Computed values

PBEsol predicts that Al3InSb2As2 (space group P-4m2, tetragonal) has a lowest optical phonon at the zone centre (negative if imaginary) of 53.48 cm⁻¹, a mean lattice thermal conductivity at 300 K of 20.29 W/(m K), a lattice thermal conductivity across the c axis at 300 K of 22.49 W/(m K), a lattice thermal conductivity along the c axis at 300 K of 15.90 W/(m K) and a mean lattice thermal conductivity at 300 K with a single isotope of each element of 20.47 W/(m K).
PBEsol gives 2H-CuYO2 a lowest optical phonon at the zone centre (negative if imaginary) of 36.06 cm⁻¹, a mean lattice thermal conductivity at 300 K of 17.18 W/(m K), a lattice thermal conductivity across the c axis at 300 K of 16.11 W/(m K) and a mean lattice thermal conductivity at 300 K with a single isotope of each element of 17.42 W/(m K).
MACE-MPA-0 (machine-learned potential) gives TiMoN2 (space group P-6m2, hexagonal) a lowest optical phonon at the zone centre (negative if imaginary) of 73.41 cm⁻¹.
EAM (force field) predicts that Ag3Ta (space group Pm-3m, cubic) has a lowest optical phonon at the zone centre (negative if imaginary) of 113.5 cm⁻¹.
PBEsol predicts that CdAs2 (space group I4122, tetragonal) has a lowest optical phonon at the zone centre (negative if imaginary) of 49.82 cm⁻¹, a mean lattice thermal conductivity at 300 K of 3.056 W/(m K), a lattice thermal conductivity across the c axis at 300 K of 2.228 W/(m K), a lattice thermal conductivity along the c axis at 300 K of 4.712 W/(m K) and a mean lattice thermal conductivity at 300 K with a single isotope of each element of 3.074 W/(m K).
PBEsol predicts that Cd2LaGe2 (space group P-3m1, trigonal) has a lowest optical phonon at the zone centre (negative if imaginary) of 61.17 cm⁻¹, a resistivity from phonons at 300 K (in the basal plane) of 19.79 μΩ cm, a resistivity from phonons at 300 K (along c) of 18.76 μΩ cm, an electron-phonon coupling constant λ of 0.383 and an electrons' mean free path at 300 K of 8.313 nm.
SevenNet-l3i5 (machine-learned potential) predicts that ZnCdMg2O4 (space group Pm, monoclinic) has a lowest optical phonon at the zone centre (negative if imaginary) of 82.08 cm⁻¹.
PBE gives Pt2GeSi (space group P4/mmm) a lowest optical phonon at the zone centre (negative if imaginary) of -43.62 cm⁻¹.